Simulation summary

DFT-r2SCAN gives D022 HfGa₃ a plasma frequency of 5.6 eV, a vF,rms of 0.91 ×10⁶ m/s, a logarithmic average phonon frequency ω_log of 14 meV, a root-mean-square phonon energy ħω_2 weighted by electron–phonon coupling of 17 meV, a λ⟨ω²⟩ of 81 meV² and a phonon energy at which the cumulative electron-phonon coupling λ(ω) reaches half its total of 15 meV.

DFT-r2SCAN gives monoclinic VB₃ (vanadium boride) (C2/m) a plasma frequency of 3.1 eV, a vF,rms of 0.38 ×10⁶ m/s, a logarithmic average phonon frequency ω_log of 54 meV, a root-mean-square phonon energy ħω_2 weighted by electron–phonon coupling of 64 meV, a λ⟨ω²⟩ of 880 meV² and a phonon energy at which the cumulative electron-phonon coupling λ(ω) reaches half its total of 54 meV.

DFT-r2SCAN gives orthorhombic intermetallic Y₄Pd₃Cu (Pmm2) a plasma frequency of 4.1 eV, a vF,rms of 0.47 ×10⁶ m/s, a logarithmic average phonon frequency ω_log of 11 meV, a root-mean-square phonon energy ħω_2 weighted by electron–phonon coupling of 14 meV, a λ⟨ω²⟩ of 57 meV² and a phonon energy at which the cumulative electron-phonon coupling λ(ω) reaches half its total of 13 meV.

DFT-r2SCAN gives orthorhombic intermetallic LaPdCuAl₅ (Imm2) a plasma frequency of 4.5 eV, a vF,rms of 0.66 ×10⁶ m/s, a D(EF) including both spins of 0.32 per eV per atom, a λe-ph of 0.36, a transport electron-phonon coupling constant of 0.36 and a λtr-weighted median phonon energy of 17 meV.

DFT-r2SCAN predicts that tetragonal LaRuSi₃ (lanthanum ruthenium silicide) (I4mm) has a plasma energy ħω_p along a of 3.9 eV and a Drude plasma energy ħω_p in the c direction of 5.0 eV.

DFT-r2SCAN predicts that tetragonal LaRuSi (lanthanum ruthenium silicide) (P4/nmm) has a plasma energy ħω_p along a of 3.3 eV and a Drude plasma energy ħω_p in the c direction of 3.9 eV.

DFT-PBEsol predicts that Mn6AlGe (P4/mmm) has a majority-spin plasma energy of 2.1 eV, a majority-spin DOS at EF of 0.48 per eV per atom, an electron-phonon coupling strength in the majority-spin channel of 0.53, a transport e-ph coupling strength of majority-spin electrons of 0.58, a spin-resolved plasma frequency (minority channel) of 2.3 eV and a density of states at the Fermi energy in the minority spin channel of 0.60 per eV per atom.

DFT-r2SCAN gives Hf2V3Co (R-3m) a plasma frequency of 2.7 eV, a vF,rms of 0.32 ×10⁶ m/s, a D(EF) including both spins of 0.42 per eV per atom, a λe-ph of 0.23, a transport electron-phonon coupling constant of 0.22 and a λtr-weighted median phonon energy of 19 meV.